NaLi2Bi (Fm-3m, cubic)
functional: r2SCAN meta-GGA
unit-cell volume: 337.0 Å³
number of atoms in the cell: 16

InGa3N2AsP (Cm, monoclinic)
functional: DFT (PBEsol)
unit-cell volume: 274.9 Å³
number of formula units Z: 2